| crystal | space group | theory | result |
|---|---|---|---|
| orthorhombic K4Na2Li2TeSe3 | No. 42 | r2SCAN | unit-cell volume 1361 Å³; number of formula units Z 4 |
| orthorhombic TiVN | No. 65 | PBEsol | unit cell volume (Z = 4) 134.2 Å³ |
| trigonal BaScO6I | No. 149 | SevenNet-0 (machine-learned potential) | unit cell volume 146.7 Å³; number of formula units Z 1; volume per atom 16.30 Å³ |
| RbLuI4 | P2/c | HSEsol | unit cell volume (12 atoms) 570.8 Å³; volume per atom 47.57 Å³ |
| trigonal Ca3Ag2Zn2P4 | No. 164 | PET-OMat-S (machine-learned potential) | conventional cell volume 227.0 Å³; number of atoms in the cell 11; volume per atom 20.63 Å³ |
| orthorhombic BaSnS3 | No. 62 | HSE06 | volume of the conventional unit cell 494.2 Å³; number of atoms in the cell 20; volume per atom 24.71 Å³ |
| orthorhombic Cd2SnO4 | - | r2SCAN | conventional cell volume (Z = 2) 177.6 Å³ |
| cubic Cu3Sn | No. 221 | PBEsol | cell volume V 55.35 Å³; number of atoms in the cell 4; volume per atom 13.84 Å³ |
| MgScN | P3m1 | r2SCAN | volume of the unit cell 101.0 Å³; number of formula units Z 2 |
| HfSeH2 | Pmn21 | r2SCAN+SOC | unit cell volume (8 atoms) 95.61 Å³ |
| Hf2Ta2NbC5 | I4/mmm | PBEsol | cell volume 228.2 Å³; number of formula units Z 2 |
| HfIr4Al3 | P4/mmm | LDA | cell volume V 112.7 Å³; number of formula units Z 1 |
| Ba4SnSiS8 | Pm | MS1 | cell volume 412.2 Å³; number of atoms in the cell 14 |
| trigonal MoW2O9 | No. 164 | PBEsol | unit cell volume (12 atoms) 164.9 Å³; volume per atom 13.74 Å³ |
| cubic Au4PF | No. 215 | PET-MAD-S 1.6 (machine-learned potential) | volume of the unit cell 134.7 Å³; number of formula units Z 1 |
| monoclinic Zn3PI3 | No. 6 | LDA | unit cell volume 193.5 Å³; number of formula units Z 1 |